DFT results

formula & symmetry & case & functional & remark & result \\
\hline
amorphous Hf53Al27Si20 oxide & - & - & r2SCAN+rVV10 & a learned potential made the glass & mass density 6.483 g cm⁻³; Young's modulus E 120.783 GPa; mean cationic coordination number ⟨CN⟩ 5.390; bond length (mean) 1.971 Å; energy of formation ΔE_f -3.418 eV per atom \\
ordered In0.75Al0.25As & P-43m, No. 215 & In 3d5/2 XPS peak & HSE06 & - & binding energy E_B (E_VBM = 0) 441.19 eV \\
strontium digallide & P6/mmm, No. 191 & (10-11)-oriented surface, Ga-terminated, with Sr beneath & r2SCAN & - & E_vac − E_F 3.36 eV \\
ordered Mg0.5Cd0.5Se & I-42d, No. 122 & - & r2SCAN+rVV10 & - & bulk modulus B 52 GPa \\
AlAs2O6 & P6_3, No. 173 & - & a fit to the RPA's screening (on r2SCAN's bands) & - & inverse screening length 1.38 Å⁻¹ \\
VW3Cr4 & P4/mmm, No. 123 & - & r2SCAN & - & net spin moment 0.12 Bohr magnetons per atom \\
Ba5Mg & C2/m, No. 12 & - & r2SCAN+SOC & - & DOS within ~0.2 eV of E_F 1.463 states/eV per atom \\
LaRu2In2B & P4/mmm, No. 123 & - & r2SCAN & - & occupation n_5d per La atom 2.0; barycentre of the filled part of the La 5d band referenced to the Fermi energy -2.54 eV; occupation n_4f per La atom 0.2; barycentre of the filled part of the La 4f band referenced to the Fermi energy -1.39 eV; occupation n_4d per Ru atom 7.3; barycentre of the filled part of the Ru 4d band referenced to the Fermi energy -2.29 eV \\
Cu2MoSe4 & P-42m, No. 111 & - & r2SCAN+rVV10 shifted to the HSE06 gap & - & theoretical excess of the optical onset over the energy gap 0.59 eV; direct absorption onset at α = 10 μm⁻¹ 2.37 eV; coefficient of direct absorption for 589 nm light 4.3 per μm; limiting efficiency of a 0.5-micrometre-thick solar cell based on the direct absorption spectrum 15.8 % \\
YPtSn & P-62m & - & r2SCAN & - & C11 202 GPa; C12 75.0 GPa; C13 88.1 GPa; C33 166 GPa; C44 66.6 GPa \\
Cs2KTl3Br6 & C2/m, No. 12 & - & r2SCAN+rVV10 & - & shortest Tl–Br distance 3.09 Å; shortest K–Br distance 3.18 Å; shortest Cs–Br distance 3.53 Å \\
Sc5GeS4 & I4/m, No. 87 & - & r2SCAN & - & C16 23.3 GPa \\
AgCuIn2S4 & I-42m, No. 121 & - & r2SCAN & - & rms atomic displacement of silver per Cartesian direction at 0 K 0.055 Å; rms atomic displacement of copper per Cartesian direction at 0 K 0.056 Å; rms atomic displacement of indium per Cartesian direction at 0 K 0.042 Å; rms atomic displacement of sulfur per Cartesian direction at 0 K 0.053 Å \\
Sn4SSe3 & R-3m & - & PET-OMat-S (machine-learned potential) & - & lowest optical phonon frequency at Γ (imaginary shown as negative) -40.24 cm^-1 \\
RbHCl & P2_1/c, No. 14 & - & HSE06 & - & theoretical band-gap energy 6.63 eV \\
Y12ZrIn3 & P4/mmm, No. 123 & - & r2SCAN & - & net spin moment 0.20 Bohr magnetons per atom \\